{"formula": "Zn2FeIrO6", "sg": "P2_1/c", "xc": "r2SCAN+U", "volume of the unit cell (Z = 2) [Å³]": 202.4}
{"formula": "dilithium peroxide (LiO)", "sg": "C2/m", "xc": "DFT-r2SCAN", "conventional cell volume (8 atoms) [Å³]": 70.20}
{"formula": "BaSrAlGe", "sg": "Amm2", "xc": "DFT-HSE06", "conventional cell volume [Å³]": 268.5, "number of formula units Z": 2}
{"formula": "Ba2HFCl2", "sg": "P-4m2", "xc": "DFT-r2SCAN", "unit cell volume [Å³]": 139.9, "number of formula units Z": 1}